Calculated properties

r2SCAN predicts that YCd₃P₃ (P6₃/mmc) has an average net Bader charge per Y atom of 1.90 e, an average net Bader charge per Cd atom of 0.62 e and an average net Bader charge per P atom of -1.25 e.

r2SCAN+rVV10 gives C4H4Cl6Ga2N2 (P21/c) a mean Bader atomic volume of gallium of 10.5 Å³, a mean Bader atomic volume of carbon of 10.1 Å³, a mean Bader atomic volume of nitrogen of 13.1 Å³, a mean Bader atomic volume of hydrogen of 5.4 Å³ and a mean Bader atomic volume of chlorine of 34.1 Å³.

r2SCAN+SOC predicts that hole transport in CuInSeS (Cc) (remark: The undoped crystal's own electrons and holes change the coefficient by 10 μV/K or more up to 10¹⁸ per cm³ at 300 K, up to 10¹⁹ at 600 K and up to 10²⁰ at 900 K, and the second set's often at heavier doping and lower temperature too. Those values, of which some even have their sign reversed, hang on the gap, and on giving electrons and holes the same relaxation time. r2SCAN usually makes a gap too narrow. HSE06 gives these bands a gap of 1.00 eV) has a maximum S²σ/τ at 300 K of 17 ×10¹⁰ W/(m K² s), a maximum S²σ/τ at 600 K of 44 ×10¹⁰ W/(m K² s) and a maximum S²σ/τ at 900 K of 66 ×10¹⁰ W/(m K² s).

r2SCAN with HSE06 band edges gives the InAs(110)–Cu interface (remark: this method failed a lab check: a barrier's change between two contacts on one III–V crystal; this method failed a lab check: a barrier's change between two nitrides or other such compounds on Si or Ge) an n-type Schottky barrier of -0.485 eV and a p-type Schottky barrier of 0.735 eV. In experiments on Cu on InAs, the Schottky barrier for holes is 0.38 eV ((110) face, 80 K, p-type, atomically clean or etched surface).

r2SCAN predicts that YMgAu2Ga2 (P-3m1) has a 4d orbital population per Y atom (occupied states) of 2.1, an occupied Y 4d band center relative to the Fermi level of -2.58 eV, a 5d orbital population per Au atom (occupied states) of 9.6, an occupied Au 5d band center relative to the Fermi level of -5.31 eV, a 4s orbital population per Ga atom (occupied states) of 1.4 and an occupied Ga 4s band center relative to the Fermi level of -6.79 eV.

r2SCAN+rVV10 gives Rb₈O₃I₂ (C2/m) an energy above hull (E_hull) of 54 meV atom⁻¹, an atomization energy per atom of 2.67 eV/atom, a density ρ of 3.29 g/cm^3 and a heat of formation with spin-orbit effects included of -1.276 eV/atom.

r2SCAN gives ScRhAu₂ (P4/mmm) an average net Bader charge per Sc atom of 1.69 e, an average net Bader charge per Rh atom of -0.47 e and an average net Bader charge per Au atom of -0.61 e.

r2SCAN and r2SCAN+rVV10 gives ZnInAlTe₂Se₂ (P1) a RI for light linearly polarised in the direction θ = 70° (from z), φ = 170° (from x) of 2.676, a RI for light linearly polarised in the direction θ = 49° (from z), φ = 62° (from x) of 2.690 and a RI for light linearly polarised in the direction θ = 47° (from z), φ = −81° (from x) of 2.746.

r2SCAN predicts that stenonite (Sr₂Al(CO₃)F₅) (at 300 K) has a 50% quantile of the κL-weighted phonon frequency distribution for a 100 nm grain size of 50 cm⁻¹ and a 90% quantile of the κL-weighted phonon frequency distribution for a 100 nm grain size of 146 cm⁻¹.

r2SCAN+rVV10 predicts that SrLaCuTe₂S (Cmcm) has an RMS atomic displacement (Cu, a axis, 298 K) of 0.310 Å, a root mean square displacement (RMSD) of Cu along the crystallographic b axis at 298 K of 0.122 Å, a r.m.s. amplitude of thermal vibration of Cu along the c-axis at T = 298 K of 0.112 Å, an RMS atomic displacement (Te, a axis, 298 K) of 0.096 Å, a root mean square displacement (RMSD) of Te along the crystallographic b axis at 298 K of 0.092 Å and a r.m.s. amplitude of thermal vibration of Te along the c-axis at T = 298 K of 0.102 Å.

r2SCAN+SOC predicts that LiGeNbO₅ (Pnma) has a r2SCAN+SOC band gap of 4.11 eV.

r2SCAN gives PdAgZnAl (F-43m) a cell volume per atom of 14.8 Å³ per atom.